crystal; space group; method; result
cubic PdPt₃; #223; DFT-PBE; "volume of the unit cell 128.9 Å³; number of formula units Z 2"
Cd2TeI2; P3m1; r2SCAN+rVV10; "volume of the unit cell 177.7 Å³; number of atoms in the cell 5"
monoclinic CrGaV₂O₈; #12; SevenNet-l3i5 (machine-learned potential); "volume of the unit cell 293.5 Å³; number of atoms in the cell 24"
monoclinic GaOCl; #11; r2SCAN+D3(BJ); "volume of the unit cell (6 atoms) 109.1 Å³; volume per atom 18.18 Å³"
orthorhombic SrIrIn; #62; DFT-HSE06; "volume of the unit cell (12 atoms) 285.0 Å³; volume per atom 23.75 Å³"
tetragonal RbLiZnTe₂; #119; DFT-HSE06; "volume of the unit cell (Z = 2) 302.5 Å³; volume per atom 30.25 Å³"
chalcopyrite AgGaSe₂; -; DFT (LDA); "volume of the unit cell 377.0 Å³; number of atoms in the cell 16"
triclinic Pd₂Ga; #2; DFT-HSE06; volume of the unit cell (Z = 2) 88.51 Å³